Simulation summary

1. AlGaP2 (Cm): DFT (r2SCAN) cell volume V 489.3 Å³, number of formula units Z 6
2. W3N5H3 (R3m): DFT (r2SCAN) cell volume V (hexagonal axes, 33 atoms) 300.3 Å³
3. Ba3Gd2P4S16 (Pbcn): hybrid DFT (HSE06) cell volume V (100 atoms) 2591 Å³, volume per atom 25.91 Å³
4. RhPS (Pca2_1): DFT (r2SCAN) cell volume V (Z = 4) 181.9 Å³, volume per atom 15.16 Å³
5. LaZn12Al (Fm-3c): DFT (LDA) cell volume V 1678 Å³, number of atoms in the cell 112
6. GeGaSbS (P3m1): HSE06+D3(BJ) cell volume V 98.22 Å³, number of formula units Z 1
7. RuHfSr2O6 (C2/m): DFT (PBE) cell volume V 263.8 Å³, number of formula units Z 2
8. TiSe2 (R-3m): r2SCAN+rVV10 cell volume V (hexagonal axes, Z = 6) 403.5 Å³, volume per atom 22.42 Å³